First-principles data

* L12 AuCu3 (Pm-3m): r²SCAN unit cell volume 52.23 Å³, number of atoms in the cell 4
* CaO$_4$S (I4$_1$/amd, #141): r²SCAN cell volume 296.9 Å³, number of formula units Z 4, volume per atom 12.37 Å³
* lutetium gallium germanide (LuGaGe) (P$\bar{6}$m2, #187): GGA-PBE cell volume V (3 atoms) 60.18 Å³
* NdNiIn intermetallic (P$\bar{6}$2m, #189): r²SCAN volume of the unit cell 192.5 Å³, number of formula units Z 3
* AsPt$_{11}$S$_{24}$ (R$\bar{3}$, #148): rev-vdW-DF2 unit cell volume (hexagonal axes, Z = 3) 1993 Å³
* SrLaZn2Si2 (P-3m1): PET-OMat-S (machine-learned potential) unit-cell volume (Z = 1) 140.7 Å³
* Pd$_6$InSn intermetallic (Fm$\bar{3}$m, #225): GAM cell volume V (32 atoms) 542.5 Å³
* niobium tantalum vanadium nitride (Nb$_3$TaVN$_5$) (Cm, #8): GGA-PBEsol unit cell volume 204.7 Å³, number of atoms in the cell 20
* AlBN2 (P-4m2): DFT-LDA cell volume 31.59 Å³, number of formula units Z 1
* calcium indium telluride (CaIn$_2$Te$_4$) (I$\bar{4}$, #82): SevenNet-l3i5+D3(BJ) (machine-learned potential) cell volume V 480.7 Å³, number of atoms in the cell 14
* Li5F3Cl2 (R-3m): r²SCAN unit cell volume (hexagonal axes) 337.5 Å³, number of atoms in the cell 30
* MgSc$_3$Pt$_2$ intermetallic (P4/mmm, #123): GGA-PBEsol unit cell volume 112.6 Å³, number of atoms in the cell 6
* RbCrP2O7 (P21/c): r2SCAN+U unit cell volume (44 atoms) 589.2 Å³
* lithium cadmium silicide (Li$_2$CdSi) (Fm$\bar{3}$m, #225): SevenNet-0 (machine-learned potential) cell volume V 253.9 Å³, number of atoms in the cell 16, volume per atom 15.87 Å³
* Ba2PdO4 (Cmmm): r2SCAN+D3(BJ) volume of the conventional unit cell 269.6 Å³, number of atoms in the cell 14
* Ge$_3$S$_4$Si (C2, #5): r2SCAN+D3(BJ) unit cell volume (16 atoms) 405.9 Å³, volume per atom 25.37 Å³
* Zr2CuGa2 (P4/mbm): r²SCAN unit cell volume (Z = 2) 175.9 Å³, volume per atom 17.59 Å³
* B$_3$LiN$_6$Sr$_4$ (Im$\bar{3}$m, #229): PET-OMat-S+D3(BJ) (machine-learned potential) cell volume V 408.2 Å³, number of formula units Z 2, volume per atom 14.58 Å³
* L12 Ag3In (Pm-3m): SevenNet-l3i5 (machine-learned potential) cell volume 76.37 Å³, number of formula units Z 1
* RuMo2Si6 (P-3m1): r²SCAN unit cell volume 137.8 Å³, number of atoms in the cell 9
* copper hafnium zirconium oxide (CuHf$_7$Zr$_8$O$_{32}$) (I$\bar{4}$2m, #121): r²SCAN cell volume V (Z = 2) 1062 Å³
* F$_{12}$GeMn$_3$Rb$_2$ (R$\bar{3}$m, #166): PBE+U cell volume V (hexagonal axes, Z = 3) 944.5 Å³
* Sb$_2$Se (C2/m, #12): GGA-PBEsol cell volume 725.9 Å³, number of formula units Z 8, volume per atom 30.25 Å³
* SiSn (F-43m): GGA-PBEsol conventional cell volume 215.6 Å³, number of atoms in the cell 8, volume per atom 26.94 Å³
* titanium tantalum molybdenum silicide (Ti$_2$TaMoSi$_4$) (Pmm2, #25): r²SCAN (remark: doubtful: it relaxed to a cell whose proportions differ from the given one's by over 8%) cell volume V 119.5 Å³, number of formula units Z 1
* GaB2As2Sb (Imm2): r²SCAN cell volume 214.1 Å³, number of atoms in the cell 12
* promethium zirconium oxide (Pm$_2$Zr$_2$O$_7$) (Fd$\bar{3}$m, #227): r²SCAN cell volume 1210 Å³, number of atoms in the cell 88
* beryllium tin antimonide (BeSnSb$_2$) (I$\bar{4}$2d, #122): HSEsol cell volume V 435.1 Å³, number of atoms in the cell 16
* K4ThSe4 (C2/m): HSE cell volume V (Z = 2) 673.5 Å³, volume per atom 37.42 Å³
* copper aluminum tungsten oxide (CuAlW$_2$O$_8$) (C2/c, #15): PET-MAD-S 1.6 (machine-learned potential) cell volume V (48 atoms) 499.8 Å³, volume per atom 10.41 Å³
* scandium cobalt carbide (ScCo$_3$C) (Pm$\bar{3}$m, #221): GGA-PBE unit cell volume (5 atoms) 55.18 Å³, volume per atom 11.04 Å³
* LaAg intermetallic (Pm$\bar{3}$m, #221): GGA-PBEsol unit-cell volume (2 atoms) 52.83 Å³, volume per atom 26.42 Å³